Simulation summary

When spinel cadmium thioaluminate is calculated with r²SCAN, the net magnetic moment per formula unit is 0.00 μB.
We ran r²SCAN on Al$_5$Ni (I4/mcm, No. 140) and found that its magnetic moment per formula unit is 0.00 μB.
We ran GGA-PBE on CsInO2 (I-42d) and found that its total magnetic moment is 0.00 μB/formula unit.
We ran r²SCAN on Cu$_3$Sn (Pm$\bar{3}$m, No. 221) and found that its net moment is 0.00 μB per formula unit.
We ran r²SCAN on AlB$_2$Na$_3$O$_6$ (P$\bar{3}$, No. 147) and found that its magnetic moment is 0.00 μB/formula unit.
When BO$_3$Sb (P2$_1$/c, No. 14) is calculated with r²SCAN, the magnetic moment is 0.00 μB per formula unit.
When Ba$_6$O$_{16}$Pb$_{10}$S$_6$Se$_4$Zr$_5$ (I4/mmm, No. 139) is calculated with r²SCAN, the total magnetic moment is 0.00 μB/formula unit.
When AuPSi (R3m, No. 160) is calculated with r2SCAN+rVV10, the net magnetic moment is 0.00 μB/formula unit.
When IrNi$_2$ (Cmcm, No. 63) is calculated with r²SCAN, the net magnetic moment is 2.01 μB/formula unit.
We ran r²SCAN on Ir$_8$O (P$\bar{3}$m1, No. 164) and found that its net moment per formula unit is 0.00 μB.
We ran r2SCAN+rVV10 on AuOTl (I$\bar{4}$m2, No. 119) and found that its net magnetic moment per formula unit is 0.00 μB.
We ran GGA-PBE on NdO$_4$Pd$_2$ (I4$_1$/a, No. 88) (remark: 4f moments left out) and found that its magnetic moment is 0.25 μB/formula unit.
We ran r²SCAN on Bi$_3$IrMn (Cmmm, No. 65) (remark: another spin order may be lower) and found that its total magnetic moment is 3.90 μB/formula unit.
When Br$_3$I$_5$V$_4$ (Cm, No. 8) is calculated with DD-r2SCANH (remark: not the ground state), the total spin moment per formula unit is 12.0 μB.
When Ni$_3$Pt$_7$ (C2/m, No. 12) is calculated with r²SCAN, the net moment is 4.86 μB per formula unit.
When Fe$_7$Ni (P2/m, No. 10) is calculated with r²SCAN (remark: another spin order may be lower), the magnetic moment is 19.0 μB per formula unit.
When Ba2Y2Sc6In2Al2O3 (I4/mmm) is calculated with r²SCAN, the magnetic moment is 0.00 μB per formula unit.
When Al$_4$O$_{12}$Ti$_3$ (C2/m, No. 12) is calculated with HSE06, the magnetic moment per formula unit is 0.00 μB.
We ran r²SCAN on NbReTa$_2$ (Fm$\bar{3}$m, No. 225) and found that its magnetic moment is 0.00 μB per formula unit.
When Th$_3$Y (C2/m, No. 12) is calculated with r2SCAN+rVV10, the net magnetic moment is 0.00 μB/formula unit.
When Mn3Ag2Cu5 (P4/mmm) is calculated with LDA (remark: another spin order may be lower), the magnetic moment is 10.52 μB/formula unit.
We ran r²SCAN on AlCu$_2$GaSe$_4$ (I$\bar{4}$, No. 82) and found that its net moment is 0.00 μB/formula unit.
We ran r2SCAN+U on AlFeO$_6$Sr$_2$ (Fm$\bar{3}$m, No. 225) and found that its net magnetic moment is 0.00 μB/formula unit.
We ran r2SCAN+U on Li$_9$O$_{16}$Si$_2$V$_5$ (P$\bar{1}$, No. 2) and found that its total spin moment per formula unit is 0.00 μB.
We ran r²SCAN on CaGe2O5 (Cmce) and found that its total magnetic moment per formula unit is 0.00 μB.
When Fe$_3$Sn$_2$ (R$\bar{3}$m, No. 166) is calculated with GGA-PBEsol, the net magnetic moment per formula unit is 5.96 μB.
We ran r²SCAN on Mn3Zn2Tl (P4/mmm) (remark: another spin order may be lower) and found that its net magnetic moment is 11.61 μB per formula unit.
When B$_2$O$_5$Th (P2$_1$/c, No. 14) is calculated with PBE0, the total magnetic moment is 0.00 μB per formula unit.
We ran r²SCAN on Zr2PbN (P63/mmc) and found that its total magnetic moment is 0.00 μB per formula unit.
We ran r²SCAN on Y5Mo2O12 (C2/m) (remark: the magnetic order is undecided) and found that its magnetic moment is 1.00 μB/formula unit.
We ran r2SCAN+rVV10 on GeO (P212121) and found that its total magnetic moment is 0.00 μB/formula unit.
When Mo$_2$O$_7$Sr (C2/c, No. 15) is calculated with r²SCAN, the total magnetic moment is 0.00 μB/formula unit.